First-principles data

Calculations on Tl<sub>2</sub>SrSe<sub>2</sub> (space group R-3m) with r2SCAN+rVV10 shifted to the HSE06 gap yield a calculated onset above band gap of 0.45 eV, an onset of direct absorption at 10 per μm of 2.85 eV, a direct absorption at 589 nm of 0.67 per μm and an efficiency of an ideal solar cell 0.5 μm thick by direct absorption of 16.8 %.
Calculations on Tl<sub>3</sub>Er<sub>3</sub>ZrSe<sub>8</sub> (space group R-3m) with r2SCAN+rVV10 shifted to the HSE06 gap (remark: 4f levels left out) yield a calculated onset above band gap of 0.97 eV, an onset of direct absorption at 10 per μm of 2.57 eV, a direct absorption at 589 nm of 0.49 per μm and an efficiency of an ideal solar cell 0.5 μm thick by direct absorption of 11.3 %.
Calculations on Cs<sub>4</sub>Pu<sub>3</sub>Si<sub>4</sub>O<sub>17</sub> (space group C2/m) with r2SCAN shifted to the HSE06 gap yield a calculated onset above band gap of 0.01 eV, an onset of direct absorption at 10 per μm of 1.23 eV and an efficiency of an ideal solar cell 0.5 μm thick by direct absorption of 31.4 %.
With r2SCAN+rVV10 shifted to the HSE06 gap, we obtain for CeBr<sub>4</sub> (space group P2/c) a calculated onset above band gap of 0.08 eV, an onset of direct absorption at 10 per μm of 2.42 eV, a direct absorption at 589 nm of 0.00 per μm and an efficiency of an ideal solar cell 0.5 μm thick by direct absorption of 16.8 %.
Calculations on Cs<sub>2</sub>InAs (space group Amm2) with r2SCAN+rVV10 shifted to the HSE06 gap yield a calculated onset above band gap of 0.00 eV, an onset of direct absorption at 10 per μm of 1.47 eV, a direct absorption at 589 nm of 15 per μm and an efficiency of an ideal solar cell 0.5 μm thick by direct absorption of 21.9 %.
Calculations on Rb<sub>2</sub>Pb<sub>2</sub>AsP (space group P3m1) with r2SCAN shifted to the HSE06 gap + spin-orbit coupling yield a calculated onset above band gap of 0.08 eV, an onset of direct absorption at 10 per μm of 1.66 eV, a direct absorption at 589 nm of 22 per μm and an efficiency of an ideal solar cell 0.5 μm thick by direct absorption of 16.8 %.
With r2SCAN+rVV10 shifted to the HSE06 gap, we obtain for AuO (space group C2/m) a calculated onset above band gap of 0.62 eV, an onset of direct absorption at 10 per μm of 1.36 eV and an efficiency of an ideal solar cell 0.5 μm thick by direct absorption of 14.0 %.
Calculations on Cs<sub>3</sub>Pr<sub>2</sub>ScSe<sub>6</sub> (space group C2/m) with r2SCAN+rVV10 shifted to the HSE06 gap (remark: 4f levels left out) yield a calculated onset above band gap of 0.60 eV, an onset of direct absorption at 10 per μm of 3.17 eV, a direct absorption at 589 nm of 0.00 per μm and an efficiency of an ideal solar cell 0.5 μm thick by direct absorption of 3.6 %.
Calculations on Ca<sub>3</sub>Ir(CN)<sub>3</sub> (space group P6<sub>3</sub>/m) with r2SCAN shifted to the HSE06 gap yield a calculated onset above band gap of 0.87 eV, an onset of direct absorption at 10 per μm of 2.58 eV, a direct absorption at 589 nm of 0.74 per μm and an efficiency of an ideal solar cell 0.5 μm thick by direct absorption of 13.6 %.
Calculations on LiCrHfS<sub>4</sub> (space group Imma) with r2SCAN shifted to the HSE06 gap yield a calculated onset above band gap of 0.06 eV, an onset of direct absorption at 10 per μm of 2.71 eV, a direct absorption at 589 nm of 0.00 per μm and an efficiency of an ideal solar cell 0.5 μm thick by direct absorption of 17.5 %.
Calculations on Ca2AlTiO5 (space group Cc) with r2SCAN+U shifted to the HSE06 gap yield a calculated onset above band gap of 0.52 eV, an onset of direct absorption at 10 per μm of 2.64 eV, a direct absorption at 589 nm of 0.018 per μm and an efficiency of an ideal solar cell 0.5 μm thick by direct absorption of 10.8 %.
Calculations on NbHSeS (space group R3m) with r2SCAN+rVV10 shifted to the HSE06 gap yield a calculated onset above band gap of 0.53 eV, an onset of direct absorption at 10 per μm of 2.92 eV, a direct absorption at 589 nm of 0.00 per μm and an efficiency of an ideal solar cell 0.5 μm thick by direct absorption of 7.3 %.
Calculations on Ca3AsP (space group P21/c) with r2SCAN+rVV10 shifted to the HSE06 gap yield a calculated onset above band gap of 0.21 eV, an onset of direct absorption at 10 per μm of 2.30 eV, a direct absorption at 589 nm of 5.5 per μm and an efficiency of an ideal solar cell 0.5 μm thick by direct absorption of 26.1 %.
With r2SCAN shifted to the HSE06 gap + spin-orbit coupling, we obtain for YBi<sub>3</sub>Te<sub>6</sub> (space group P2<sub>1</sub>/m) a calculated onset above band gap of 0.19 eV, an onset of direct absorption at 10 per μm of 1.07 eV, a direct absorption at 589 nm of 49 per μm and an efficiency of an ideal solar cell 0.5 μm thick by direct absorption of 2.6 %.
Calculations on Ca<sub>6</sub>Bi<sub>3</sub>P (space group C2/m) with r2SCAN+rVV10 shifted to the HSE06 gap yield a calculated onset above band gap of 0.09 eV, an onset of direct absorption at 10 per μm of 1.87 eV, a direct absorption at 589 nm of 15 per μm and an efficiency of an ideal solar cell 0.5 μm thick by direct absorption of 30.3 %.
Calculations on Bi2S3 (space group R-3m) with r2SCAN+rVV10 shifted to the HSE06 gap yield a calculated onset above band gap of 0.51 eV, an onset of direct absorption at 10 per μm of 2.35 eV, a direct absorption at 589 nm of 3.2 per μm and an efficiency of an ideal solar cell 0.5 μm thick by direct absorption of 21.7 %.
Calculations on Cs<sub>2</sub>TlI<sub>5</sub> (space group I4mm) with r2SCAN+rVV10 shifted to the HSE06 gap yield a calculated onset above band gap of 0.27 eV, an onset of direct absorption at 10 per μm of 1.92 eV, a direct absorption at 589 nm of 20 per μm and an efficiency of an ideal solar cell 0.5 μm thick by direct absorption of 24.9 %.
Calculations on W<sub>2</sub>MoTe<sub>2</sub>S<sub>4</sub> (space group P-6m2) with r2SCAN+rVV10 shifted to the HSE06 gap yield a calculated onset above band gap of 1.02 eV, an onset of direct absorption at 10 per μm of 1.29 eV, a direct absorption at 589 nm of 19 per μm and an efficiency of an ideal solar cell 0.5 μm thick by direct absorption of 0.4 %.
With r2SCAN+rVV10 shifted to the HSE06 gap, we obtain for MgCdSeS (space group R3m) a calculated onset above band gap of 0.04 eV, an onset of direct absorption at 10 per μm of 3.74 eV, a direct absorption at 589 nm of 0.00 per μm and an efficiency of an ideal solar cell 0.5 μm thick by direct absorption of 14.1 %.
Calculations on Br2PSbSr4 (space group P2/m) with r2SCAN+rVV10 shifted to the HSE06 gap yield a calculated onset above band gap of 0.09 eV, an onset of direct absorption at 10 per μm of 2.45 eV, a direct absorption at 589 nm of 3.4 per μm and an efficiency of an ideal solar cell 0.5 μm thick by direct absorption of 26.4 %.
With r2SCAN shifted to the HSE06 gap, we obtain for NaCuTiS3 (space group Pnma) a calculated onset above band gap of 0.16 eV, an onset of direct absorption at 10 per μm of 1.98 eV, a direct absorption at 589 nm of 16 per μm and an efficiency of an ideal solar cell 0.5 μm thick by direct absorption of 25.6 %.
Calculations on Cs3PtO4 (space group I4/mmm) with r2SCAN shifted to the HSE06 gap yield a calculated onset above band gap of 0.05 eV, an onset of direct absorption at 10 per μm of 2.35 eV, a direct absorption at 589 nm of 0.79 per μm and an efficiency of an ideal solar cell 0.5 μm thick by direct absorption of 17.1 %.
With r2SCAN shifted to the HSE06 gap, we obtain for K<sub>2</sub>Ir(IO<sub>3</sub>)<sub>6</sub> (space group R-3) a calculated onset above band gap of 0.60 eV, an onset of direct absorption at 10 per μm of 3.80 eV, a direct absorption at 589 nm of 0.59 per μm and an efficiency of an ideal solar cell 0.5 μm thick by direct absorption of 5.3 %.
Calculations on Ga<sub>2</sub>Se<sub>2</sub>S (space group Imm2) with r2SCAN+rVV10 shifted to the HSE06 gap yield a calculated onset above band gap of 0.25 eV, an onset of direct absorption at 10 per μm of 3.79 eV, a direct absorption at 589 nm of 0.00 per μm and an efficiency of an ideal solar cell 0.5 μm thick by direct absorption of 9.0 %.